DFT (r2SCAN) run on Hf3Al2N (space group P4132, cubic) finished: Hf 5d orbital occupancy per atom = 2.9, E_F-referenced center of mass of the occupied Hf 5d partial DOS = -2.21 eV, Al 3p orbital occupancy per atom = 2.3, E_F-referenced center of mass of the occupied Al 3p partial DOS = -2.98 eV, N 2p orbital occupancy per atom = 4.1, E_F-referenced center of mass of the occupied N 2p partial DOS = -4.66 eV
DFT (r2SCAN) run on VMoNiIr (space group Pmmm, orthorhombic) finished: V 3d orbital occupancy per atom = 3.9, E_F-referenced center of mass of the occupied V 3d partial DOS = -2.10 eV, Mo 4d orbital occupancy per atom = 5.3, E_F-referenced center of mass of the occupied Mo 4d partial DOS = -2.92 eV, Ni 3d orbital occupancy per atom = 8.7, E_F-referenced center of mass of the occupied Ni 3d partial DOS = -2.25 eV
DFT (r2SCAN) run on Y2Pd5Ag (space group Pbam, orthorhombic) finished: Y 4d orbital occupancy per atom = 2.0, E_F-referenced center of mass of the occupied Y 4d partial DOS = -2.98 eV, Pd 4d orbital occupancy per atom = 9.3, E_F-referenced center of mass of the occupied Pd 4d partial DOS = -2.92 eV, Ag 4d orbital occupancy per atom = 9.8, E_F-referenced center of mass of the occupied Ag 4d partial DOS = -5.08 eV
DFT (r2SCAN) run on BaMgZn2Ge2 (space group P-3m1, trigonal) finished: Ba 5p orbital occupancy per atom = 6.0, E_F-referenced center of mass of the occupied Ba 5p partial DOS = -13.89 eV, Zn 3d orbital occupancy per atom = 10, E_F-referenced center of mass of the occupied Zn 3d partial DOS = -7.90 eV, Ge 4s orbital occupancy per atom = 1.7, E_F-referenced center of mass of the occupied Ge 4s partial DOS = -8.64 eV
DFT (r2SCAN) run on IrSn2 (space group Cmce, orthorhombic) finished: Ir 5d orbital occupancy per atom = 8.2, E_F-referenced center of mass of the occupied Ir 5d partial DOS = -2.85 eV, Sn 5s orbital occupancy per atom = 1.4, E_F-referenced center of mass of the occupied Sn 5s partial DOS = -7.73 eV, Sn 5p orbital occupancy per atom = 2.5, E_F-referenced center of mass of the occupied Sn 5p partial DOS = -3.84 eV
r2SCAN+U run on NaCoMnCl6 (space group C2/c, monoclinic) finished: Co 3d orbital occupancy per atom = 7.2, centroid of the occupied Co 3d PDOS (E_VBM = 0) = -3.02 eV, Mn 3d orbital occupancy per atom = 5.0, centroid of the occupied Mn 3d PDOS (E_VBM = 0) = -3.77 eV, Cl 3p orbital occupancy per atom = 5.6, centroid of the occupied Cl 3p PDOS (E_VBM = 0) = -2.12 eV
r2SCAN+rVV10 run on LaAsTe (space group Pnma, orthorhombic) finished: La 5d orbital occupancy per atom = 2.0, La 4f orbital occupancy per atom = 0.2, centroid of the occupied La 4f PDOS (E_VBM = 0) = -1.70 eV, As 4s orbital occupancy per atom = 1.7, centroid of the occupied As 4s PDOS (E_VBM = 0) = -10.33 eV, As 4p orbital occupancy per atom = 3.4
r2SCAN+U run on CoSn2F11 (space group Ibam, orthorhombic) finished: Co 3d orbital occupancy per atom = 6.6, centroid of the occupied Co 3d PDOS (E_VBM = 0) = -5.08 eV, Sn 5s orbital occupancy per atom = 0.5, centroid of the occupied Sn 5s PDOS (E_VBM = 0) = -6.29 eV, Sn 5p orbital occupancy per atom = 0.6, centroid of the occupied Sn 5p PDOS (E_VBM = 0) = -3.78 eV
DFT (r2SCAN) run on ZrNbHgC (space group P-3m1, trigonal) finished: Zr 4d orbital occupancy per atom = 3.0, E_F-referenced center of mass of the occupied Zr 4d partial DOS = -2.37 eV, Nb 4d orbital occupancy per atom = 4.2, E_F-referenced center of mass of the occupied Nb 4d partial DOS = -2.82 eV, Hg 5d orbital occupancy per atom = 9.9, E_F-referenced center of mass of the occupied Hg 5d partial DOS = -7.36 eV
r2SCAN+U run on Ba7CuFe6F34 (space group C2/m, monoclinic) finished: F 2p orbital occupancy per atom = 5.7, centroid of the occupied F 2p PDOS (E_VBM = 0) = -2.49 eV
DFT (r2SCAN) run on YCuAuIn (space group F-43m, cubic) finished: In 5s orbital occupancy per atom = 1.2, E_F-referenced center of mass of the occupied In 5s partial DOS = -6.07 eV, In 5p orbital occupancy per atom = 2.6, E_F-referenced center of mass of the occupied In 5p partial DOS = -2.83 eV
r2SCAN+rVV10 run on zirconium(I) fluoride (space group R-3m, rhombohedral) finished: Zr 4d orbital occupancy per atom = 2.7, E_F-referenced center of mass of the occupied Zr 4d partial DOS = -2.44 eV, F 2p orbital occupancy per atom = 5.6, E_F-referenced center of mass of the occupied F 2p partial DOS = -8.43 eV
DFT (r2SCAN) run on Ba5IrAg2 (space group C2/c, monoclinic) finished: Ba 5p orbital occupancy per atom = 6.0, E_F-referenced center of mass of the occupied Ba 5p partial DOS = -14.15 eV, Ir 5d orbital occupancy per atom = 8.9, E_F-referenced center of mass of the occupied Ir 5d partial DOS = -1.70 eV, Ag 4d orbital occupancy per atom = 9.9, E_F-referenced center of mass of the occupied Ag 4d partial DOS = -4.85 eV
DFT (r2SCAN) run on spinel CuFeCr4S8 finished: Cu 3d orbital occupancy per atom = 9.7, centroid of the occupied Cu 3d PDOS (E_VBM = 0) = -1.87 eV, Fe 3d orbital occupancy per atom = 6.2, centroid of the occupied Fe 3d PDOS (E_VBM = 0) = -4.22 eV, Cr 3d orbital occupancy per atom = 4.7, centroid of the occupied Cr 3d PDOS (E_VBM = 0) = -2.41 eV
r2SCAN+U run on BaMgMnF7 (space group P21/c, monoclinic) finished: Ba 5p orbital occupancy per atom = 6.0, centroid of the occupied Ba 5p PDOS (E_VBM = 0) = -10.15 eV, Mn 3d orbital occupancy per atom = 4.7, centroid of the occupied Mn 3d PDOS (E_VBM = 0) = -3.70 eV, F 2p orbital occupancy per atom = 5.7, centroid of the occupied F 2p PDOS (E_VBM = 0) = -3.44 eV
DFT (r2SCAN) run on Sr2Rh4GeAs3 (space group P-4m2, tetragonal) finished: As 4s orbital occupancy per atom = 1.6, E_F-referenced center of mass of the occupied As 4s partial DOS = -11.90 eV, As 4p orbital occupancy per atom = 3.7, E_F-referenced center of mass of the occupied As 4p partial DOS = -4.16 eV
r2SCAN+rVV10 run on C14H14N12O6Zn (space group P-1, triclinic) finished: Zn 3d orbital occupancy per atom = 10, centroid of the occupied Zn 3d PDOS (E_VBM = 0) = -3.85 eV, C 2p orbital occupancy per atom = 2.5, centroid of the occupied C 2p PDOS (E_VBM = 0) = -5.45 eV, O 2p orbital occupancy per atom = 4.9, centroid of the occupied O 2p PDOS (E_VBM = 0) = -3.23 eV
r2SCAN+U run on sodium cobalt(II) phosphate (space group P21/c, monoclinic) finished: Co 3d orbital occupancy per atom = 7.2, centroid of the occupied Co 3d PDOS (E_VBM = 0) = -2.32 eV, P 3p orbital occupancy per atom = 1.1, centroid of the occupied P 3p PDOS (E_VBM = 0) = -5.65 eV, O 2p orbital occupancy per atom = 5.1, centroid of the occupied O 2p PDOS (E_VBM = 0) = -3.43 eV
r2SCAN+rVV10 run on HgGeS (space group P3m1, trigonal) finished: Hg 5d orbital occupancy per atom = 10, centroid of the occupied Hg 5d PDOS (E_VBM = 0) = -5.64 eV, Ge 4s orbital occupancy per atom = 1.8, centroid of the occupied Ge 4s PDOS (E_VBM = 0) = -6.84 eV, Ge 4p orbital occupancy per atom = 2.1, S 3p orbital occupancy per atom = 4.4
r2SCAN+U+rVV10 run on Rb3TiCl6 (space group C2/c, monoclinic) finished: Rb 4p orbital occupancy per atom = 6.0, centroid of the occupied Rb 4p PDOS (E_VBM = 0) = -10.17 eV, Ti 3d orbital occupancy per atom = 2.4, Cl 3p orbital occupancy per atom = 5.6, centroid of the occupied Cl 3p PDOS (E_VBM = 0) = -2.86 eV
r2SCAN+rVV10 run on Ca2P2S6 (space group C2/m, monoclinic) finished: P 3p orbital occupancy per atom = 2.9, S 3p orbital occupancy per atom = 4.8, centroid of the occupied S 3p PDOS (E_VBM = 0) = -1.70 eV
DFT (r2SCAN) run on potassium tantalum fluoride (space group Pnma, orthorhombic) finished: K 3p orbital occupancy per atom = 6.0, centroid of the occupied K 3p PDOS (E_VBM = 0) = -9.08 eV, Ta 5d orbital occupancy per atom = 2.0, centroid of the occupied Ta 5d PDOS (E_VBM = 0) = -3.27 eV, F 2p orbital occupancy per atom = 5.6, centroid of the occupied F 2p PDOS (E_VBM = 0) = -1.58 eV
DFT (r2SCAN) run on La2Rh4ZnGa3 (space group P-4m2, tetragonal) finished: Zn 3d orbital occupancy per atom = 9.9, E_F-referenced center of mass of the occupied Zn 3d partial DOS = -7.26 eV, Ga 4s orbital occupancy per atom = 1.2, E_F-referenced center of mass of the occupied Ga 4s partial DOS = -6.85 eV, Ga 4p orbital occupancy per atom = 2.1, E_F-referenced center of mass of the occupied Ga 4p partial DOS = -2.83 eV